{"formula": "Fe2RuCo5Ni2", "sg": "Cm", "xc": "PBEsol+DMFT", "electronic heat capacity coefficient γ [mJ/(mol K²)]": 121.3}